DFT results

formula & symmetry & theory & volume-normalised absorption cross-section of a small spherical particle in water over 400–700 nm [μm²/μm³] & volume-normalised absorption cross-section of a small spherical particle in water over 700–1350 nm [μm²/μm³] \\
\hline
silver tellurate & C2/m, #12 & DFT-r2SCAN & 5.6 & 2.4 \\
ordered PtIn0.5Al0.5 & Pmmm, #47 & DFT-r2SCAN & 17 & 6.1 \\
BaCu2Si & Cmcm, #63 & DFT-r2SCAN & 22 & 8.5 \\
LaRhSbO & P4/nmm, #129 & DFT-r2SCAN & 13 & 7.0 \\
Yb2SnGe2 & P4/mbm, #127 & DFT-r2SCAN & 16 & 5.1 \\
ScNiPtGa & P-6m2, #187 & DFT-r2SCAN & 18 & 5.9 \\
SrPt5Ge2 & Immm, #71 & DFT-r2SCAN & 17 & 5.2 \\
full-Heusler TiMnRh2 & - & DFT-r2SCAN & 9.3 & 4.0 \\
NiRhO4 & P2/m, #10 & r2SCAN+U & 25 & 7.8 \\
Mg3Pd2Sn2 & C2/m, #12 & DFT-r2SCAN & 15 & 5.3 \\
LaScPt2Zn2 & P-3m1 & DFT-r2SCAN & 20 & 5.7 \\
LaYMg & I4mm, #107 & DFT-r2SCAN & 19 & 5.4 \\